DFT results

| Formula | Space group | Case | Method | Remark | Result | expt. |
|---|---|---|---|---|---|---|
| ZrI2Br | Cmcm | - | r2SCAN+rVV10 | - | density 4.91 g/cm^3 | - |
| CoSiO3 orthopyroxene | - | - | r2SCAN+U | - | effective mass of holes in the a direction 14 m_0; c-axis hole mass m_h,c 36 m_0 | - |
| WMoS4 | Amm2 | Nb on W's site | DD-RSH-CAM | - | ε(0/−) − E_v 0.10 eV; E_c − ε(0/−) 1.48 eV | - |
| orthorhombic LaTiSb3 (lanthanum titanium antimonide) | Pbcm | - | r2SCAN+rVV10 | - | V_zz(La) -3.88 ×10²¹ V/m²; EFG asymmetry parameter η at the La site 0.62; magnitude of the La quadrupole coupling constant 19.3 MHz; max. NQR freq. (La) 3.98 MHz; V_zz(Ti) -3.29 ×10²¹ V/m²; EFG asymmetry parameter η at the Ti site 0.14 | - |
| monoclinic AgInW2O8 (silver indium tungsten oxide) | P2/c | (110) face, top layer O, then O, WO, In and O | r2SCAN | - | perpendicular relaxation of the outermost oxygen atoms away from the slab's central plane 0.02 angstrom | - |
| monoclinic Mg2Hg2Pb3GeAs8 | C2 | - | r2SCAN | - | average distance between Pb and its 4 nearest neighbours 2.714 angstrom; average distance between Ge and its 4 nearest neighbours 2.470 angstrom | - |
| tetragonal MgCu2GeTe4 | I-42m | - | TPSSh | doubtful | calculated energy gap 0.71 eV | - |
| monoclinic Y2BiGaS6 (yttrium bismuth gallium sulfide) | P21/m | (100) face, top layer Bi, then half a plane of S and S, from the bulk band edges | HSE06 | - | surface ionization potential 4.54 eV | - |
| Ca3Fe2O6 | I4/mmm | - | r2SCAN+U shifted to the HSE06 gap | - | refractive index n (λ → ∞) 2.04; high-frequency relative permittivity 4.16; refractive index at 589 nm 2.12; double refraction at long wavelengths 0.081; birefringence at 589 nm 0.109; Abbe's number 18 | Ca3Fe2O6 (monoclinic): size of the birefringence = 0.017 (at 589 nm, approximate) |
| tetragonal Ti4Cr4Si7 (titanium chromium silicide) | I4/mmm | - | r2SCAN | - | heat of formation -0.48 eV per atom | - |
| tetragonal ordered Ba0.75Sr0.25TiO3 | I4mm | electrons | HSE06 + SOC | - | absolute Seebeck coefficient S(T = 600 K) at doping level N = 1e+18 cm⁻³ -613 uV/K; absolute Seebeck coefficient S(T = 600 K) at doping level N = 1e+19 cm⁻³ -415 uV/K; absolute Seebeck coefficient S(T = 600 K) at doping level N = 1e+20 cm⁻³ -225 uV/K; absolute Seebeck coefficient S(T = 600 K) at doping level N = 1e+21 cm⁻³ -68 uV/K | - |
| monoclinic MnN2F4 | C2/m | - | r2SCAN+U+rVV10 shifted to the HSE06 gap | - | refractive index n (λ → ∞) 1.61; high-frequency relative permittivity 2.59; refractive index at 589 nm 1.64; double refraction at long wavelengths 0.212; birefringence at 589 nm 0.232; Abbe's number 27 | - |
| tetragonal Ni9Ga2S2 (nickel gallium sulfide) | I-4m2 | - | r2SCAN | - | elastic modulus c11 248 GPa; elastic modulus c12 118 GPa; elastic modulus c13 138 GPa; elastic modulus c33 221 GPa; elastic modulus c44 75.9 GPa; elastic modulus c66 83.4 GPa | - |
| monoclinic Ba3Si2As4 | C2/c | - | r2SCAN+rVV10 | - | average Bader volume of Ba 27.8 Å³; average Bader volume of Si 16.3 Å³; average Bader volume of As 35.1 Å³ | - |
| monoclinic ordered GeTe0.2Se0.8 | Cm | - | G0W0@r2SCAN (with r2SCAN's spin-orbit coupling added) | - | calculated E_g^dir (G0W0+SOC) 0.83 eV; calculated direct QP gap minus fundamental QP gap (G_0W_0, SOC included) 0.26 eV | - |
| triclinic La2Si2O7 | P1 | Fe-for-La substitution (Fe_La), at (0.06, 0.53, 0.48), Wyckoff 1a | HSE06 | - | ε(+/0) − E_v 0.77 eV; E_c − ε(+/0) 5.39 eV; ε(0/−) − E_v 2.33 eV; E_c − ε(0/−) 3.83 eV; ε(−/2−) − E_v 5.56 eV; E_c − ε(−/2−) 0.61 eV | - |